Calculated properties

ordered Hf0.5Ti0.5FeRhAl (P-4m2, #115)
functional: r²SCAN
ΔE_f: -0.7 eV atom⁻¹

GaNi2Na (P6_3/mmc, #194)
functional: HSE
ΔE_f: 0.0 eV atom⁻¹

Ta2Sr3O7 (I4/mmm, #139)
functional: r²SCAN
ΔE_f: -3.1 eV atom⁻¹

Co4Nb3Ge2Si2 (Immm, #71)
functional: GGA-PBEsol
ΔE_f: -0.6 eV atom⁻¹

Bi17GdTe17Se18S (P1, #1)
functional: r2SCAN+rVV10
ΔE_f: -0.3 eV atom⁻¹

GaLa2N (Cmcm, #63)
functional: r²SCAN
ΔE_f: -1.0 eV atom⁻¹

Ir3Ni2 (C2/m)
functional: HSE
ΔE_f: 0.1 eV atom⁻¹

V7MnSr16O32 (Pmmm, #47)
functional: r2SCAN+U
ΔE_f: -3.0 eV atom⁻¹